Simulation summary

[optPBE-vdW] Mo4VRu (P4/mmm): volume of the conventional unit cell = 91.49 Å³, number of formula units Z = 1
[r2SCAN+rVV10] Cs2Cd2BiSb (Pmm2): volume of the conventional unit cell (Z = 1) = 245.6 Å³, volume per atom = 40.94 Å³